DFT results

Q: What does r²SCAN give for AgRuTaO5 in P2/m?
A: The ρ_calc is 7.54 g/cm3, the signed distance to the hull of all other phases (positive above) is 127 meV atom⁻¹, the cohesive energy is 5.63 eV per atom and the density of states at the Fermi energy is 0.05 per eV per atom.

Q: What does r²SCAN+rVV10 give for Ba2NCl in R-3m?
A: The cell volume per atom is 27.3 Å3/atom.

Task: estimate the r²SCAN result for SnNi3Mg2 in R-3m.
Answer: interband imaginary permittivity ε″ at 0.5 eV 79, interband imaginary permittivity ε″ at 0.75 eV 62, interband imaginary permittivity ε″ at 1 eV 53, interband imaginary permittivity ε″ at 1.25 eV 29, interband imaginary permittivity ε″ at 1.5 eV 20 and interband imaginary permittivity ε″ at 2 eV 13

Task: estimate the r²SCAN result for ScCuAu4Zn2 in R-3m.
Answer: n(Sc 3d) per atom summed over filled states 2.1, occupied Sc 3d band centre relative to EF -2.84 eV, n(Cu 3d) per atom summed over filled states 9.8, occupied Cu 3d band centre relative to EF -2.64 eV, n(Au 5d) per atom summed over filled states 9.7 and occupied Au 5d band centre relative to EF -5.08 eV

Q: What does r²SCAN give for Au5Ag6Pd in C2/m?
A: The ωp is 7.45 eV, the r.m.s. Fermi speed is 11.7 ×10⁵ m/s, the ρ·λ is 10.7 ×10⁻¹⁶ Ω m², the lowest free-carrier plasma energy is 7.11 eV, the largest intraband plasma frequency is 7.98 eV and the product of resistivity and electron mean free path along the most favourable axis is 9.46 ×10⁻¹⁶ Ω m².

As measured, ZnGeAs2 (chalcopyrite, I-42d) at ambient pressure has a band gap of 1.15 eV (at Γ).
Task: estimate the HSE result for chalcopyrite zinc germanium arsenide (at 0.5 GPa).
Answer: computed band gap 1.07 eV

Task: estimate the r²SCAN result for Hf2Te in C2/m.
Answer: n(Hf 5d) per atom summed over filled states 3.1, occupied Hf 5d band centre relative to EF -1.90 eV, n(Te 5s) per atom summed over filled states 1.7, occupied Te 5s band centre relative to EF -12.52 eV, n(Te 5p) per atom summed over filled states 4.3 and occupied Te 5p band centre relative to EF -4.21 eV

Q: What does r²SCAN give for the (10-10) surface of U3TiGe5 in P63/mcm?
A: The electron work function is 3.26 eV.

Q: What does r²SCAN+rVV10 give for RaSiAs2 in I-42d?
A: The density of states effective mass for electrons is 0.44 mₑ, the conduction band effective density of states Nc at room temperature is 7.4e+18 cm^-3, the CB1–CB2 separation is 0.67 eV, the effective mass of holes is 0.43 mₑ, the density of states effective mass of holes is 0.50 mₑ and the valence band effective density of states Nv at room temperature is 8.8e+18 cm^-3.

Task: estimate the PET-OMAD-S+D3(BJ) (machine-learned potential) result for Cd3ZnSe4 in P-43m.
Answer: enthalpy of mixing ΔH_mix from the F-43m end members ZnSe and CdSe 6.692 meV atom⁻¹

Task: estimate the r²SCAN result for GaRhCa in P4/nmm.
Answer: ε1 at 633 nm -1.8 and ε2 at 633 nm 16

Q: What does HSE give for PaCeRb2S4 in P2/m?
A: The computed band gap is 0.00 eV.

Q: What does r²SCAN+DMFT at 600 K with a fixed double counting give for Co5CaP3 in Cmcm?
A: The magnetic-ion character at the poorer band edge in DMFT, set to 0 if gapless or if a wide band determines the gap is 0.00 %.

Task: estimate the r²SCAN result for KGdP4O12 in C2/c (remark: without LO-TO splitting).
Answer: highest Γ-point phonon frequency 1352 cm-1

Task: estimate the r²SCAN+rVV10 result for C13H9CoNO5 in C2/c.
Answer: E_f -0.30 eV per atom

Q: What does r²SCAN give for Zr2EuLaO7 in Imma?
A: The n(Eu 4f) per atom summed over filled states is 6.2, the occupied Eu 4f band center relative to the valence band maximum is -0.93 eV, the n(Zr 4d) per atom summed over filled states is 1.7, the occupied Zr 4d band center relative to the valence band maximum is -3.10 eV, the n(O 2p) per atom summed over filled states is 4.9 and the occupied O 2p band center relative to the valence band maximum is -2.06 eV.

Q: What does r²SCAN give for NbMgO3F in C2/m?
A: The E_hull is 49 meV atom⁻¹, the cohesive energy is 6.08 eV per atom and the ρ_calc is 3.87 g/cm3.

Q: What does PET-OMat-S (machine-learned potential) give for Ba5Se4Te in I4/m (remark: without LO-TO splitting)?
A: The highest Γ-point phonon frequency is 126 cm-1.

Task: estimate the r²SCAN+rVV10 result for La3GaTe6 in Cmc21.
Answer: Ga-site Vzz 2.54 ×10²¹ V/m², EFG asymmetry (Ga) 0.16, absolute value of the nuclear quadrupole coupling constant of gallium 10.5 MHz and highest ν_NQR(Ga) 5.27 MHz

Task: estimate the r²SCAN result for Rb2Mg(H2P2O7)2·2H2O in P-1.
Answer: density of states effective mass for electrons 0.51 mₑ, conduction band effective density of states Nc at room temperature 9.3e+18 cm^-3, CB1–CB2 separation 2.10 eV, effective mass of holes 46 mₑ, density of states effective mass of holes 21 mₑ and valence band effective density of states Nv at room temperature 2.4e+21 cm^-3

Q: What does PBEsol on HSE06 bands with spin–orbit coupling give for bulk Janus 3R-MoSSe (at 2 GPa)?
A: The μn (directional avg., T = 300 K) is 194.0 cm² V⁻¹ s⁻¹, the in-plane (basal) electron mobility at room temperature is 182.6 cm² V⁻¹ s⁻¹, the c-axis electron mobility μn (300 K) is 216.7 cm² V⁻¹ s⁻¹, the direction-averaged hole drift mobility at room temperature is 268.6 cm² V⁻¹ s⁻¹, the basal-plane hole mobility at room temperature is 337.3 cm² V⁻¹ s⁻¹ and the c-axis μp at room temperature is 131.1 cm² V⁻¹ s⁻¹.

Task: estimate the r²SCAN with HSE06 band edges result for an oxygen vacancy (V_O) in ScYO2Se in P2_1/m (2e site (0.97, 0.25, 0.1)) (remark: further charges may be stable).
Answer: no. of unpaired e⁻ (charge +2) 0.00, no. of unpaired e⁻ (charge +1) 1 and no. of unpaired e⁻ (charge 0) 0.00

Task: estimate the r²SCAN+rVV10 result for C11H15N5S in P-1.
Answer: hole mass mh at 15° off the b-axis 3.1 mₑ, m* of holes at 22° from the a-axis 5.3 mₑ and effective mass of holes at 6° to the ab-plane normal 18 mₑ

Q: What does r²SCAN+rVV10 give for TiTe2 (titanium ditelluride) in P6_3mc?
A: The computed energy band gap of an isolated layer is 0.00 eV.

Q: What does rVV10 give for a two-dimensional crystal of PtSnS2Se2 in Cm (2-layer slab) (remark: doubtful)?
A: The surface ionization energy is 5.33 eV.

Task: estimate the HSE result for InAl3As4 in I4/mmm.
Answer: mean density of states in a window of roughly ±0.2 eV centred on EF 0.369 states/eV per atom

Q: What does HSE give for MoAlZnO4 in Cmcm?
A: The computed lowest direct bandgap is 2.81 eV.

Task: estimate the r²SCAN+rVV10 result for Co(0001) on RuB2(110) (ruthenium diboride structure).
Answer: interlayer distance at the interface 1.64 Å

Q: What does r²SCAN+rVV10 give for Mn4PdCo3 in Im-3m?
A: The E_f is -0.19 eV per atom.

Task: estimate the r²SCAN+U+rVV10 result for VCrKBr6 in P-31c.
Answer: absolute value of the nuclear quadrupole coupling constant of chromium 0.843 MHz, highest ν_NQR(Cr) 0.422 MHz, V-site Vzz 0.40 ×10²¹ V/m², EFG asymmetry (V) 0.00, absolute value of the nuclear quadrupole coupling constant of vanadium 0.507 MHz and highest ν_NQR(V) 0.109 MHz

Q: What does r²SCAN+rVV10 give for PuHgBaTe3 in P2_1/m?
A: The occupied Pu 5f band centre relative to EF is -1.06 eV, the n(Te 5s) per atom summed over filled states is 1.7, the occupied Te 5s band centre relative to EF is -10.76 eV, the n(Te 5p) per atom summed over filled states is 4.7 and the occupied Te 5p band centre relative to EF is -2.29 eV.

Task: estimate the r²SCAN with HSE06 band edges result for a platinum antisite on the lithium site (Pt_Li) in Li2PtI6O18 in P3 (1b site (1/3, 2/3, 0.45)) (remark: further charges may be stable).
Answer: zero-phonon transition energy for electron capture by the q = +2 defect 1.98 eV